DFT results

CuInW2O8 in C2/c (at 600 K) was studied in r²SCAN, where its median MFP of heat-carrying phonons equals 7.6 nm, its median group speed of heat-conducting phonon modes equals 2.3 km/s and its median lifetime of heat-carrying phonons equals 3.3 ps.

BaAgAuSnSe4 in C2 (at 300 K) was studied in r²SCAN+rVV10, where its median MFP of heat-carrying phonons equals 17 nm, its median group speed of heat-conducting phonon modes equals 1.3 km/s and its median lifetime of heat-carrying phonons equals 12 ps.

SrRuVO6 in P3 (at 300 K) was studied in r²SCAN, where its median MFP of heat-carrying phonons equals 21 nm, its median group speed of heat-conducting phonon modes equals 2.9 km/s and its median lifetime of heat-carrying phonons equals 7.5 ps.

Sr₂Mn₃O₈ in C2/m (temperature: 300 K) was studied in r²SCAN+U, where its median MFP of heat-carrying phonons equals 68 nm, its median group speed of heat-conducting phonon modes equals 3.4 km/s and its median lifetime of heat-carrying phonons equals 16 ps.

Within r²SCAN, Pr₃WO₆Cl₃ in P6₃/m (temperature: 600 K) is found to have a median MFP of heat-carrying phonons of 12 nm, a median group speed of heat-conducting phonon modes of 2.7 km/s and a median lifetime of heat-carrying phonons of 4.6 ps.

FeNbO4 in C2/m (at 300 K) was studied in r²SCAN+U, where its median MFP of heat-carrying phonons equals 49 nm, its median group speed of heat-conducting phonon modes equals 3.3 km/s and its median lifetime of heat-carrying phonons equals 11 ps.

B1 ZnO (temperature: 300 K) was studied in r²SCAN, where its median MFP of heat-carrying phonons equals 31 nm, its median group speed of heat-conducting phonon modes equals 3.5 km/s and its median lifetime of heat-carrying phonons equals 7.9 ps.

Within r²SCAN, Y3C4 in P4/mnc (at 300 K) is found to have a median MFP of heat-carrying phonons of 36 nm, a median group speed of heat-conducting phonon modes of 3.4 km/s and a median lifetime of heat-carrying phonons of 10 ps.